Calculated properties

According to r2SCAN meta-GGA, La2Mg3Ge3 (space group P63/mmc, #194) has a total spin moment of 0.00 μB per formula unit. According to r2SCAN meta-GGA, plumbous fluoride (space group Fm-3m, #225) has a total spin moment of 0.00 μB per formula unit. At the r2SCAN meta-GGA level, CsTmCdTe3 (space group Cmcm, #63) (remark: 4f moments left out) shows a total spin moment of 0.00 μB per formula unit. At the r2SCAN meta-GGA level, ScGaHfO5 (space group P2/m, #10) shows a total spin moment of 0.00 μB per formula unit.